{"compound": "Co2GaPr", "space_group": "Pmma", "method": "r2SCAN", "remark": "4f moments left out; the magnetic order is undecided", "total magnetic moment [μB/formula unit]": 3.58}
{"compound": "Li2Ni3SnO8", "space_group": "C2/m", "method": "r2SCAN+U", "net moment [μB per formula unit]": 2.00}
{"compound": "Ag2F6MgNi", "space_group": "Fm-3m", "method": "r2SCAN+U", "total magnetic moment [μB/formula unit]": 0.00}
{"compound": "MoVSe4", "space_group": "P-6m2", "method": "r2SCAN+rVV10", "magnetic moment per formula unit [μB]": 0.99}
{"compound": "CdHg5S6", "space_group": "P31m", "method": "HSE06", "net magnetic moment [μB/formula unit]": 0.00}
{"compound": "Fe3Ti2V", "space_group": "P-3m1", "method": "PBE", "remark": "another spin order may be lower", "magnetic moment [μB per formula unit]": 0.55}
{"compound": "CeCuHf2N4", "space_group": "Cmcm", "method": "PBEsol", "net moment per formula unit [μB]": 0.39}
{"compound": "Fe6Ge6Zr", "space_group": "P6/mmm", "method": "r2SCAN", "remark": "not the ground state", "magnetic moment [μB/formula unit]": 14.57}
{"compound": "Co3Ge3Sc", "space_group": "C2/m", "method": "r2SCAN", "net moment [μB/formula unit]": 0.00}
{"compound": "CoNiPt2", "space_group": "Cm", "method": "PBE", "remark": "another spin order may be lower", "net magnetic moment [μB/formula unit]": 3.23}
{"compound": "hexagonal NV2", "method": "r2SCAN", "total spin moment [μB per formula unit]": 0.00}
{"compound": "Mn2Se6Tl3Zr", "space_group": "C2/m", "method": "r2SCAN+rVV10", "net magnetic moment per formula unit [μB]": 9.13}
{"compound": "As2Te5", "space_group": "Fdd2", "method": "r2SCAN+rVV10", "net moment [μB per formula unit]": 0.00}
{"compound": "Cl2Mn", "space_group": "C2/m", "method": "HSE06", "total magnetic moment [μB/formula unit]": 0.00}
{"compound": "Ga2Mn4TaV", "space_group": "I4/mmm", "method": "MS0", "remark": "doubtful; another spin order may be lower", "total magnetic moment [μB per formula unit]": 3.93}
{"compound": "Au3In4K", "space_group": "C2/m", "method": "r2SCAN", "magnetic moment per formula unit [μB]": 0.00}
{"compound": "CoMnSn", "space_group": "I4mm", "method": "WC", "remark": "another spin order may be lower", "net moment per formula unit [μB]": 4.65}
{"compound": "CaCoNiPb2", "space_group": "P42/mmc", "method": "PBEsol", "remark": "another spin order may be lower", "net moment per formula unit [μB]": 1.10}
{"compound": "LiPuO4", "space_group": "P21/c", "method": "r2SCAN", "total spin moment [μB per formula unit]": 0.00}
{"compound": "CuMg30O32Sr", "space_group": "P4/mmm", "method": "r2SCAN+U", "magnetic moment [μB/formula unit]": 0.00}
{"compound": "F11MnNaSn2", "space_group": "C2/m", "method": "r2SCAN", "remark": "another spin order may be lower", "total spin moment per formula unit [μB]": 5.00}
{"compound": "Ba2BiSbO6", "space_group": "R-3", "method": "r2SCAN", "net moment [μB per formula unit]": 0.00}
{"compound": "AlMn2P", "space_group": "P21", "method": "PBE", "remark": "another spin order may be lower", "total magnetic moment per formula unit [μB]": 2.02}
{"compound": "Cs3H6In", "space_group": "Fm-3m", "method": "r2SCAN", "magnetic moment [μB per formula unit]": 0.00}
{"compound": "Ag8MnSb7S8", "space_group": "P1", "method": "r2SCAN+rVV10", "remark": "the magnetic order is undecided", "magnetic moment [μB/formula unit]": 4.00}
{"compound": "Mn3Al4", "space_group": "Immm", "method": "r2SCAN", "remark": "the magnetic order is undecided", "net moment [μB/formula unit]": 0.00}
{"compound": "ClCuTe2", "space_group": "P21/c", "method": "PBE", "total magnetic moment [μB per formula unit]": 0.00}
{"compound": "Y2Th4SnSe12", "space_group": "C2/m", "method": "r2SCAN", "magnetic moment [μB/formula unit]": 0.00}
{"compound": "As2FeKO7", "space_group": "P21", "method": "r2SCAN+U", "magnetic moment [μB per formula unit]": 0.00}
{"compound": "GeLi2O5V", "space_group": "P4/nmm", "method": "r2SCAN+U", "remark": "the magnetic order is undecided", "total magnetic moment [μB/formula unit]": 0.00}
{"compound": "EuB6", "space_group": "Pm-3m", "method": "BEEF-vdW", "total spin moment per formula unit [μB]": 6.89}
{"compound": "FrMnP", "space_group": "P4/nmm", "method": "HSE06", "magnetic moment per formula unit [μB]": 0.00}